Calculated properties

Calculations on AlSi2N3H2 (space group #36) with PBE yield a total spin moment per formula unit of 0.00 μB.

With r2SCAN, we obtain for Mg2Ta2Mo3Si2N10 (space group #12) (remark: the magnetic order is undecided) a total spin moment per formula unit of 1.98 μB.

Calculations on Cs3Pb2Br2Cl5 (space group #139) with r2SCAN+rVV10 yield a total spin moment per formula unit of 0.00 μB.

Calculations on Cu3Zn2V2O10 (space group #164) with r2SCAN yield a total spin moment per formula unit of 0.00 μB.

Calculations on WCo5 (space group #65) with PBEsol+SOC (remark: another spin order may be lower) yield a total spin moment per formula unit of 4.52 μB.

Calculations on V4O9 (space group Pnma) with PBEsol yield a total spin moment per formula unit of 1.79 μB.

Calculations on WMn2B4 (space group #71) with r2SCAN yield a total spin moment per formula unit of 4.19 μB.

Calculations on ZnMnNiO4 (space group #95) with r2SCAN (remark: another spin order may be lower) yield a total spin moment per formula unit of 1.00 μB.

With r2SCAN+rVV10, we obtain for LaVF6 (space group #148) (remark: the magnetic order is undecided) a total spin moment per formula unit of 2.0 μB.

With r2SCAN, we obtain for Ba2Mn2CuAlP4 (space group #115) a total spin moment per formula unit of 0.00 μB.

With r2SCAN, we obtain for Sr2Mg2ON2 (space group #166) a total spin moment per formula unit of 0.00 μB.

With LDA, we obtain for MgMn (space group #221) a total spin moment per formula unit of 0.00 μB.

Calculations on Mn3PtNi4 (space group #139) with PBEsol (remark: another spin order may be lower) yield a total spin moment per formula unit of 5.83 μB.

Calculations on CdCo2O3 (space group #119) with PBE (remark: not the ground state) yield a total spin moment per formula unit of 6.00 μB.

With r2SCAN, we obtain for Cu6Sn (space group #11) a total spin moment per formula unit of 0.00 μB.

Calculations on Rb3Bi2Cl9 (space group P321) with r2SCAN+rVV10 yield a total spin moment per formula unit of 0.00 μB.

Calculations on HfZrCrN3 (space group #156) with r2SCAN yield a total spin moment per formula unit of 0.00 μB.

Calculations on KCo2ScCl8 (space group #12) with r2SCAN+U+rVV10 yield a total spin moment per formula unit of 0.00 μB.

Calculations on YIn3N4 (space group #156) with r2SCAN yield a total spin moment per formula unit of 0.04 μB.

With r2SCAN, we obtain for B1 HfC a total spin moment per formula unit of 0.00 μB.

With HSE06, we obtain for Ag4WO5 (space group #79) a total spin moment per formula unit of 0.00 μB.

Calculations on RhCdSn (space group #38) with r2SCAN yield a total spin moment per formula unit of 0.00 μB.

With HISS, we obtain for MnRh2Al3 (space group P4/mmm) a total spin moment per formula unit of 3.24 μB.

With SOGGA, we obtain for IrRh2Co2Ni3 (space group #69) (remark: another spin order may be lower) a total spin moment per formula unit of 6.34 μB.

With r2SCAN, we obtain for LaZr4SbN2 (space group #63) a total spin moment per formula unit of 0.00 μB.

With r2SCAN+rVV10, we obtain for Rb2(NH2)Cl (space group #11) a total spin moment per formula unit of 0.00 μB.

Calculations on BaCr5Fe3 (space group #129) with r2SCAN (remark: the magnetic order is undecided) yield a total spin moment per formula unit of 3.29 μB.

Calculations on Li3GdAg4 (space group #229) with LAK (remark: another spin order may be lower) yield a total spin moment per formula unit of 7.73 μB.

Calculations on CaCoAuSi2 (space group I-4m2) with WC (remark: another spin order may be lower) yield a total spin moment per formula unit of 1.06 μB.

Calculations on Mn2Fe3Al4 (space group #164) with r2SCAN yield a total spin moment per formula unit of 13.45 μB.

With r2SCAN, we obtain for Y12Ni6Te (space group #204) a total spin moment per formula unit of 0.00 μB.

Calculations on BaBiO2I (space group Cmcm) with vdW-DF3-opt2 yield a total spin moment per formula unit of 0.00 μB.